At the r2SCAN+rVV10 level, the rhombohedral RbTbSe2(10-11)/monoclinic TiS3(001) interface shows a work per unit area to separate the interface into two free surfaces of 0.26 J/m2, a closest atomic contact across the interface of 3.40 Å and a dipole-induced potential shift at the interface of -0.91 eV.

At the r2SCAN with spin–orbit coupling level, n-type carriers in Ag3O (silver oxide) (space group P-31m) (remark: The undoped crystal's own electrons and holes change the coefficient by 10 μV/K or more up to 10²⁰ per cm³ at 300 K, up to 10²¹ at 600 K and up to 10²¹ at 900 K, and the second set's often at heavier doping and lower temperature too. Those values hang on the overlap, and on giving electrons and holes the same relaxation time. r2SCAN can close a real gap. HSE06 gives these bands no gap) shows a 600 K Seebeck coefficient when doped to 1e+18 carriers per cubic centimeter of -13 μV K⁻¹, a 600 K Seebeck coefficient when doped to 1e+19 carriers per cubic centimeter of -13 μV K⁻¹, a 600 K Seebeck coefficient when doped to 1e+20 carriers per cubic centimeter of -15 μV K⁻¹ and a 600 K Seebeck coefficient when doped to 1e+21 carriers per cubic centimeter of -28 μV K⁻¹.

At the r2SCAN level, the Ag-Zn-Sn compound Ag3ZnSn (space group P21/m) shows a CIE L* of 88, a CIELAB a* (+ red, − green) of 1, a CIELAB b* of 6 and a C* (CIELAB color) of 6.

According to r2SCAN, the Y-Pd-Pt-Sn compound Y3PdPt2Sn3 (space group P-62m) (remark: metallic, and in good metals electrons carry most of the heat) has a B/G ratio of 2.03, a longitudinal sound velocity vL of 4.42 km s⁻¹, a transverse wave speed cT of 2.41 km s⁻¹, an average sound speed v_avg of 2.69 km s⁻¹, a Debye temperature of 287 K and a κL,min of 0.66 W/m-K.

At the r2SCAN level, Na2PdCr2O8 (space group P-1) shows an average partial charge on sodium by Bader partitioning of 0.90 e, an average partial charge on palladium by Bader partitioning of 1.05 e, an average partial charge on chromium by Bader partitioning of 2.19 e and an average partial charge on oxygen by Bader partitioning of -0.90 e.

At the PBEsol level, Ca3S2BrCl (space group Cm) shows a formation energy per atom of -2.2 eV per atom.

According to optPBE-vdW, palladium diselenide (space group P63/mmc) has a formation energy per atom of 0.0 eV per atom.

At the PBEsol level, BiScO2S (space group P4mm) shows a lowest zone-center optical phonon frequency (negative if imaginary) of 65.78 cm⁻¹, an average electronic part of the relative permittivity of 7.362, an isotropically averaged refractive index n(λ → ∞) of 2.713 and an optical birefringence (extraordinary minus ordinary) of -0.400.

According to r2SCAN with spin–orbit coupling, aluminum tribromide (space group P21/c) has a valence-band spin splitting of 0.00 meV, a valence-band spin-splitting coefficient α of 0.00 eV Å, a conduction-band spin splitting of 0.00 meV and a spin-splitting coefficient α for conduction electrons of 0.00 eV Å.

According to MACE-MPA-0 (machine-learned potential), the Fe-Mn-Co-Al compound Fe2Mn5CoAl4 (space group I4mm) has a shear sound speed (polycrystalline) of 3.412 km s⁻¹ and a θD^el of 490.8 K.

According to r2SCAN+rVV10, Tl2CeAcS4 (space group P2/m) has a principal component of the electric field gradient at the actinium site of 15.4 ×10²¹ V/m² and an actinium electric field gradient (EFG) asymmetry parameter of 0.34.

According to r2SCAN, Sr3N2 (space group Ia-3) has a valence-band separation Ev1 − Ev2 of 0.00 eV.

At the r2SCAN level, Ca4PS2Br (space group P2/m) shows a formation energy per atom of -2.1 eV per atom.

At the r2SCAN+rVV10 level, Rb3PaPu2Se6 (rubidium protactinium plutonium selenide) (space group C2/m) shows a cell volume per atom of 32 Å³/atom.

At the r2SCAN and r2SCAN+rVV10 level, Mg5Te4Se (space group P3m1) shows a largest component of the Pockels tensor of 0.58 pm/V, a largest product of the cubed refractive index and the Pockels coefficient of 6.19 pm/V and a highest n³r normalized by the relative permittivity in the field direction of 0.85 pm/V.

According to r2SCAN+rVV10, the Sb_Te defect (site 1 of 3) in ordered W0.5Mo0.5Se0.5Te1.5 (space group Pmm2) (1 in 12) has a cell parameter a of 3.486 Å, a b lattice parameter of 13.79 Å, a length of lattice vector c of 6.047 Å, an average nearest-neighbor distance at the 3-coordinate dopant site of 2.751 Å and a change in average atomic volume of -1.011 %.

At the r2SCAN level, Sc2ZrRu (space group Imm2) shows a K0 of 92 GPa.

At the r2SCAN+rVV10 level, a (110)-oriented surface of spinel Y2CdS4 (space group Fd-3m) (terminated by a half layer of Y over S) shows a height of occupied surface states above the valence-band maximum (VBM) of 0.71 eV and a direction-averaged surface stress (tensile positive) of 0.1 N/m.

According to r2SCAN+rVV10 with dielectric-dependent hybrid r2SCAN band edges, a tetragonal CdSnAs2(110)/chalcopyrite CuAlTe2(110) stack (remark: not checked against measurements) has a valence band step from the substrate to the film of 0.14 eV and a conduction band step from the substrate to the film of -1.91 eV.

At the HSE06 level, InAlSe3 (space group Cmc21) shows a theoretical band-gap energy of 2.0 eV.

According to MACE-MPA-0 (machine-learned potential), HfTaSi2C4 (space group P3m1) has a lowest zone-center optical phonon frequency (negative if imaginary) of 49.24 cm⁻¹.

At the r2SCAN+rVV10 shifted to the HSE06 gap level, C12H8Cl6O2 (space group P-1) shows a RI (long-wavelength limit) of 1.74, a high-frequency dielectric constant of 3.04, a real part of the complex refractive index at 589 nm of 1.77, a long-wavelength refractive-index anisotropy of 0.172, a birefringence value (Δn) at λ = 589 nm of 0.193 and an Abbe no. of 35.

According to r2SCAN, Mg4AuTi5O16 (space group P1) has a magnetic moment of 0.0 Bohr magnetons per atom.

According to r2SCAN with spin–orbit coupling, n-type carriers in ReGaSi (rhenium gallium silicide) (space group P4/nmm) (remark: The undoped crystal's own electrons and holes change the coefficient by 10 μV/K or more up to 10¹⁸ per cm³ at 300 K, up to 10¹⁹ at 600 K and up to 10²⁰ at 900 K, and the second set's often at heavier doping and lower temperature too. Those values hang on the gap, and on giving electrons and holes the same relaxation time. HSE06 gives these bands a gap of 0.63 eV) has a maximum S²σ/τ at 300 K for abs(S) ≥ 100 μV/K of 17 ×10¹⁰ W/(m K² s).